DFT results

At the r²SCAN + spin-orbit coupling level, conduction electrons in B2 cadmium oxide (remark: The undoped crystal's own electrons and holes change the coefficient by 10 μV/K or more up to 10²⁰ per cm³ at 300 K, up to 10²⁰ at 600 K and up to 10²⁰ at 900 K, and the second set's often at heavier doping and lower temperature too. Those values, of which some even have their sign reversed, hang on the overlap, and on giving electrons and holes the same relaxation time. r2SCAN can close a real gap. HSE06 gives these bands no gap) shows a thermopower at 300 K for a doping level of 1e+18 cm⁻³ of 13 μV K⁻¹, a thermopower at 300 K for a doping level of 1e+19 cm⁻³ of 12 μV K⁻¹ and a thermopower at 300 K for a doping level of 1e+20 cm⁻³ of 1 μV K⁻¹.
According to DFT (r2SCAN), Cu5Ag (Cmmm) has a ρλ figure of merit along the worst transport axis of 7.94 ×10⁻¹⁶ Ω m².
According to G0W0+BSE, Zr2TiHfO8 (C222) has a lowest direct exciton binding energy of 0.627 eV, a lowest optically allowed excitonic transition energy of 4.278 eV and a n at 589 nm including e–h interaction of 2.180.
At the hybrid DFT (HSE06) level, Nb-site W in ilmenite lithium niobate (remark: further charges may be stable) shows a transition level ε(+1/-1) measured from the VBM of 4.29 eV, a transition level ε(+1/-1) measured down from the CBM of 1.21 eV, a transition level ε(-1/-3) measured from the VBM of 5.00 eV and a transition level ε(-1/-3) measured down from the CBM of 0.50 eV.